Calculated properties

B3LYP run on Al2CaO4 [P21/m, No. 11] finished: total spin moment = 0.00 μB/formula unit
PBEsol run on Ni2Co20FeMn [Amm2, No. 38] (remark: doubtful; another spin order may be lower) finished: total spin moment = 30.88 μB/formula unit